Cu2InAlSeS3 [P1] was studied in DFT-r2SCAN, where its max. EO coefficient rij equals 3.43 pm/V, its maximum n³r equals 68.8 pm/V and its maximum n³r/ε with ε along the applied field equals 6.97 pm/V.

Within r²SCAN and r²SCAN+rVV10, ordered Cd0.5Zn0.5Te [P-4m2, tetragonal] is found to have a max. EO coefficient rij of 5.28 pm/V, a maximum n³r of 113 pm/V and a maximum n³r/ε with ε along the applied field of 10.7 pm/V.